Calculated properties

formula, space group, theory, remark, net magnetic moment [μB/formula unit]
monoclinic K2Ni3Se4O12, "C2/m, #12", r²SCAN, another spin order may be lower, 2.00
orthorhombic Mn5Ga3, "Cmmm, #65", r²SCAN, -, 0.00